When rhombohedral SbSiTe3 (space group R-3) is calculated with DD-RSH-CAM with spin-orbit coupling, the computed lowest direct band-to-band transition energy minus band gap in DD-RSH-CAM is 0.03 eV. We ran DFT (r2SCAN) on the (10-12) surface of NdCuSi (space group P63/mmc) (ending in CuSi over 2 Nd) and found that its scalar surface stress ½ Tr f (positive if tensile) is 0.7 N/m.